Simulation summary

crystal & symmetry & functional & result \\
\hline
MoS$_2$Se$_4$V$_2$ & P3m1 & r2SCAN+rVV10 shifted to the HSE06 gap & ordinary-ray index of refraction at a wavelength of 589 nm 4.09; refractive index n$_c$ at 589 nm 2.84 \\
Ce2(CN2)NBr & Cmmm & r2SCAN shifted to the HSE06 gap & real part of the refractive index for E ∥ a at 589 nm 2.85; refractive index along the b axis at 589 nm 2.67; refractive index n$_c$ at 589 nm 2.99 \\
F$_2$PoRa$_2$ & I4/mmm & r2SCAN+rVV10 shifted to the HSE06 gap & ordinary-ray index of refraction at a wavelength of 589 nm 2.40; refractive index n$_c$ at 589 nm 2.23 \\
PrEr$_{3}$S$_{6}$ & No. 11 & r2SCAN shifted to the HSE06 gap & principal refractive index at 589 nm (9° from a) 2.64; refractive index along the b axis at 589 nm 2.67; principal refractive index at 589 nm (axis nearly normal to the ab plane) 2.68 \\
CeK$_2$N$_4$U & P2/m & r2SCAN shifted to the HSE06 gap + spin-orbit coupling & principal refractive index at 589 nm (axis nearly normal to the ab plane) 2.17; refractive index along the b axis at 589 nm 2.70; principal refractive index at 589 nm (4° from a) 2.80 \\
BeBr$_4$Tl$_2$ & P2$_1$/m & r2SCAN+rVV10 shifted to the HSE06 gap & refractive index along the b axis at 589 nm 2.13; principal refractive index at 589 nm (5° from a) 2.15; principal refractive index at 589 nm (axis nearly normal to the ab plane) 2.17 \\
Br$_6$Na$_2$Pu & Pnnm & r2SCAN+rVV10 shifted to the HSE06 gap & real part of the refractive index for E ∥ a at 589 nm 1.95; refractive index along the b axis at 589 nm 2.08; refractive index n$_c$ at 589 nm 1.94 \\
BaSrPH & Amm2 & r2SCAN+rVV10 shifted to the HSE06 gap & real part of the refractive index for E ∥ a at 589 nm 2.95; refractive index along the b axis at 589 nm 3.02; refractive index n$_c$ at 589 nm 3.06 \\